Simulation summary

Compound & Symmetry & Functional & Remark & Total spin moment [μB per formula unit] \\
\hline
silver copper oxide Ag$_{2}$CuO$_{4}$ & #4 & r2SCAN+U & - & 0.00 \\
yttrium tin telluride Y$_{2}$SnTe & #166 & DFT-r2SCAN & - & 0.00 \\
intermetallic UTi & #191 & DFT-r2SCAN & - & 0.11 \\
Sr16OsV7O32 & Pmmm & r2SCAN+U & the magnetic order is undecided & 1.00 \\
tungsten vanadium selenide W$_{3}$VSe$_{8}$ & #187 & r2SCAN+rVV10 & - & 0.99 \\
lithium palladium iron fluoride Li$_{2}$PdFeF$_{7}$ & #74 & DFT-r2SCAN & another spin order may be lower & 3.00 \\
NiSbO$_{4}$ & #109 & r2SCAN+U & - & 1.00 \\
intermetallic La$_{8}$CoAu$_{2}$ & #12 & DFT-r2SCAN & - & 1.51 \\
scandium zinc tin nitride Sc$_{4}$ZnSnN$_{2}$ & #187 & DFT-r2SCAN & - & 0.00 \\
Heusler MnCo$_{2}$Si & #225 & DFT-r2SCAN & - & 5.0 \\
nickel manganese oxide NiMn$_{2}$O$_{4}$ & #43 & DFT-r2SCAN & - & 0.00 \\
intermetallic CrFe$_{2}$Pd & #225 & DFT-PBEsol & not the ground state; doubtful & 3.09 \\